Task: estimate the r2SCAN result for AgMg2InS4 in Cm (remark: signs depend on the cell's orientation).
Answer: e11 0.37 C m⁻², e12 -0.11 C m⁻², e13 0.09 C m⁻², e15 0.38 C m⁻², e24 -0.11 C m⁻² and e26 -0.11 C m⁻²

Q: What does r2SCAN give for the (100) face of Ni₃Hf₂P₃ in Pnma (no spin)?
A: The electron work function is 3.79 eV.